Simulation summary

YBi$_2$O$_4$Br [P4/mmm] by PBE -> compression modulus 65 GPa